DFT results

crystal & space group & method & result \\
\hline
PtPd₃P & C2/m, no. 12 & optB86b-vdW & cell volume V 303.1 Å³; number of atoms in the cell 20; volume per atom 15.16 Å³ \\
InAlP₂ & P4̄m2, no. 115 & LDA & cell volume V (4 atoms) 89.10 Å³ \\